First-principles data

Compound & Space group & Functional & Remark & Net moment [μB/formula unit] \\
\hline
Hf3TiN4 & R-3m & r²SCAN & - & 0.00 \\
La2S3 & Pnma & r²SCAN & - & 0.00 \\
orthorhombic La$_2$BaS$_6$ & Pmn2$_1$ & r2SCAN+rVV10 & - & 0.00 \\
orthorhombic HfGd$_2$O$_5$ & Cmcm & r²SCAN & - & 0.00 \\
orthorhombic CoMn & Cmmm & LDA & not the ground state & 0.00 \\
rhombohedral LiNaCsSb & R$\bar{3}$m & r2SCAN+rVV10 & - & 0.00 \\
EuPO4 & P21/c & r2SCANh & - & 6.0 \\
CoPd3 & P63/mmc & LDA & - & 3.09 \\
PbInO2 & R-3m & LDA & - & 0.00 \\
orthorhombic Cu$_3$Pt$_5$Li & Pmmm & r²SCAN & - & 0.00 \\
cubic Fe$_4$Ca$_3$Si$_4$ & I$\bar{4}$3m & r²SCAN & - & 0.00 \\
tetragonal Al$_4$Pd$_3$CoSr$_2$ & P$\bar{4}$m2 & PBEsol+SOC & - & 0.46 \\
Rb2FeSe2O6 & R-3m & r²SCAN & - & 0.00 \\
La3S4 & I-43d & GGA-PBEsol & - & 0.00 \\
MnCoGe & P63mc & r²SCAN & the magnetic order is undecided & 0.00 \\
Cd2TeO5 & C2/c & r²SCAN & - & 0.00 \\